{"formula": "CaAgSb", "sg": "P-6m2", "xc": "r2SCAN", "volume of the conventional unit cell [Å³]": 234.5, "number of atoms in the cell": 9}
{"formula": "Ag2Cu3O6", "sg": "P-1", "xc": "r2SCAN", "cell volume [Å³]": 136.7, "number of formula units Z": 1}
{"formula": "CdIn2S4", "sg": "Fd-3m", "xc": "PBEsol", "cell volume V [Å³]": 1276, "number of formula units Z": 8}
{"formula": "CsPd3PtTe2", "sg": "Amm2", "xc": "r2SCAN", "cell volume (Z = 2) [Å³]": 354.2}
{"formula": "GaAlSb2", "sg": "C2/m", "xc": "PET-OMAD-S (machine-learned potential)", "cell volume [Å³]": 181.4, "number of atoms in the cell": 8}
{"formula": "MgHg4S3Te2", "sg": "R3m", "xc": "r2SCAN", "cell volume (hexagonal axes) [Å³]": 878.4, "number of atoms in the cell": 30}
{"formula": "tetragonal CaTiO3", "sg": "I4/mcm", "xc": "MACE-MPA-0 (machine-learned potential)", "unit cell volume (20 atoms) [Å³]": 230.4}
{"formula": "Y3Ag2Al", "sg": "P-3m1", "xc": "r2SCAN", "unit-cell volume (6 atoms) [Å³]": 143.1}
{"formula": "rhombohedral LaAlO3", "sg": "R-3c", "xc": "PBE", "cell volume (hexagonal axes) [Å³]": 335.5, "number of atoms in the cell": 30, "volume per atom [Å³]": 11.18}
{"formula": "SnGeO4", "sg": "F-43m", "xc": "PBE", "unit cell volume [Å³]": 604.3, "number of formula units Z": 4}
{"formula": "ZrBi", "sg": "Cmcm", "xc": "r2SCAN", "unit-cell volume [Å³]": 608.9, "number of formula units Z": 12, "volume per atom [Å³]": 25.37}
{"formula": "CsRbOsO4", "sg": "I-4", "xc": "PBEsol", "volume of the unit cell (14 atoms) [Å³]": 368.5}
{"formula": "V2Nb2O7", "sg": "C2/m", "xc": "PET-OMat-S (machine-learned potential)", "cell volume (22 atoms) [Å³]": 322.5, "volume per atom [Å³]": 14.66}
{"formula": "Ga2PSb", "sg": "P3m1", "xc": "PBE", "unit cell volume [Å³]": 101.2, "number of atoms in the cell": 4, "volume per atom [Å³]": 25.29}
{"formula": "Y2AuAgSb4", "sg": "P-4m2", "xc": "revPBE", "conventional cell volume [Å³]": 202.3, "number of atoms in the cell": 8}
{"formula": "TaVO5", "sg": "I4mm", "xc": "CHGNet 0.3.0 (machine-learned potential)", "unit-cell volume (Z = 2) [Å³]": 245.7, "volume per atom [Å³]": 17.55}
{"formula": "L12 Ni3Ge", "sg": "Pm-3m", "xc": "PBE", "volume of the unit cell (Z = 1) [Å³]": 45.83}
{"formula": "Ga3Zr8Si5Te8", "sg": "Pm", "xc": "r2SCAN", "volume of the conventional unit cell (24 atoms) [Å³]": 561.4}
{"formula": "hafnium trisulphide", "sg": "P2_1/m", "xc": "LDA", "unit cell volume (Z = 2) [Å³]": 153.1}
{"formula": "TiNi6Zn", "sg": "P4/mmm", "xc": "r2SCAN", "conventional cell volume (Z = 1) [Å³]": 89.44, "volume per atom [Å³]": 11.18}
{"formula": "CdPbAs2", "sg": "I-42d", "xc": "LDA", "unit cell volume [Å³]": 462.0, "number of atoms in the cell": 16, "volume per atom [Å³]": 28.87}
{"formula": "Cu2HgSnTe4", "sg": "I-42m", "xc": "LDA", "unit cell volume (Z = 2) [Å³]": 465.0, "volume per atom [Å³]": 29.06}
{"formula": "AgCo4MnTe5Se3", "sg": "Cm", "xc": "r2SCAN", "unit cell volume [Å³]": 606.9, "number of atoms in the cell": 28}
{"formula": "rutile germanium oxide", "sg": "P4_2/mnm", "xc": "PET-OMAD-S (machine-learned potential)", "unit cell volume (Z = 2) [Å³]": 56.51}
{"formula": "CsKOsO4", "sg": "I-4", "xc": "PBEsol", "cell volume [Å³]": 352.4, "number of atoms in the cell": 14}
{"formula": "lithium trichlorostannate", "sg": "Pm", "xc": "PBEsol", "cell volume V (Z = 1) [Å³]": 137.2}
{"formula": "Li4S3O", "sg": "P3m1", "xc": "PBE", "unit-cell volume [Å³]": 116.6, "number of formula units Z": 1, "volume per atom [Å³]": 14.57}
{"formula": "In2SiGeO6", "sg": "P31m", "xc": "HSE06", "unit-cell volume [Å³]": 140.6, "number of formula units Z": 1, "volume per atom [Å³]": 14.06}
{"formula": "Ca16RuSi7O32", "sg": "P1", "xc": "r2SCAN", "unit cell volume [Å³]": 695.5, "number of formula units Z": 1}
{"formula": "Li2FeCrO4", "sg": "P2/m", "xc": "r2SCAN+U", "cell volume V (Z = 1) [Å³]": 71.44, "volume per atom [Å³]": 8.930}
{"formula": "Fe2CoMn", "sg": "R-3m", "xc": "MEAM (force field)", "unit cell volume (hexagonal axes) [Å³]": 141.1, "number of atoms in the cell": 12, "volume per atom [Å³]": 11.76}
{"formula": "Lu2AsBi", "sg": "R-3m", "xc": "HSE06", "cell volume (hexagonal axes, Z = 3) [Å³]": 316.4}